Calculated properties

β-Si3N4, C–Ge defect pair (C_Si–Ge_Si); HSE; metastable (2-/3-) CTL above the VBM 5.46 eV; metastable (2-/3-) CTL below the CBM 0.31 eV
hexagonal La2O3 (P-3m1, No. 164), vacancy–vacancy defect pair (v_La–v_O); HSE (remark: the host may rearrange around v_La–v_O(0)); metastable (0/-) CTL above the VBM 0.77 eV; metastable (0/-) CTL below the CBM 4.54 eV
monoclinic HfO2 (P21/c, No. 14), Lu–Y defect pair (Lu_Hf–Y_Hf); HSE; metastable (0/-) CTL above the VBM 1.40 eV; metastable (0/-) CTL below the CBM 4.28 eV; metastable (-/2-) CTL above the VBM 0.83 eV; metastable (-/2-) CTL below the CBM 4.86 eV
baddeleyite (ZrO2), Ge–vacancy defect pair (Ge_Zr–v_Zr); HSE (remark: the host may rearrange around Ge_Zr–v_Zr(0)); metastable (0/-) CTL above the VBM 2.04 eV; metastable (0/-) CTL below the CBM 3.17 eV
GaN, F–Sc defect pair (F_N–Sc_Ga); HSE; metastable (2+/+) CTL above the VBM 2.73 eV; metastable (2+/+) CTL below the CBM 0.47 eV; metastable (+/0) CTL above the VBM 2.42 eV; metastable (+/0) CTL below the CBM 0.77 eV
zinc-blende GaP (F-43m), Cd on Ga's site next to O on P's site; HSE; metastable (0/-) CTL above the VBM 1.89 eV; metastable (0/-) CTL below the CBM 0.35 eV; metastable (-/2-) CTL above the VBM 1.88 eV; metastable (-/2-) CTL below the CBM 0.36 eV
zircon (ZrSiO4), P-for-Si substitution; HSE; metastable (+/0) CTL above the VBM 5.96 eV; metastable (+/0) CTL below the CBM 0.50 eV; metastable (0/-) CTL above the VBM 5.25 eV; metastable (0/-) CTL below the CBM 1.20 eV
ordered Hf0.5Zr0.5O2 (Pc, No. 7), Si–W defect pair (Si_Hf–W_Hf), modeled as an ordered alloy; HSE (remark: some electrons of Si_Hf–W_Hf(-3) may be the host's own); metastable (2-/3-) CTL above the VBM 4.98 eV; metastable (2-/3-) CTL below the CBM 0.60 eV; metastable (3-/4-) CTL above the VBM 5.35 eV; metastable (3-/4-) CTL below the CBM 0.24 eV
InGaZnO4 (P2/m, No. 10), Hf–vacancy defect pair (Hf_In–v_In), modeled as an ordered alloy; HSE (remark: Hf_In–v_In can rearrange into a lower defect); metastable (0/-) CTL above the VBM 0.77 eV; metastable (0/-) CTL below the CBM 2.21 eV
anatase TiO2 (I41/amd, No. 141), Mg–Y defect pair (Mg_Ti–Y_Ti); r²SCAN; metastable (-/2-) CTL above the VBM 0.92 eV; metastable (2-/3-) CTL above the VBM 0.41 eV
α-Al2O3 (R-3c, No. 167), C–Ga defect pair (C_Al–Ga_Al); HSE (remark: C_Al–Ga_Al(-4) has rearranged away from the named sites; the host may rearrange around C_Al–Ga_Al(-4); C_Al–Ga_Al(-4) may not be converged); metastable (3-/4-) CTL above the VBM 5.84 eV; metastable (3-/4-) CTL below the CBM 2.26 eV
rutile SnO2 (P42/mnm), vacancy of O next to interstitial H; r²SCAN (remark: the atom fills the vacancy); metastable (2+/+) CTL above the VBM 0.59 eV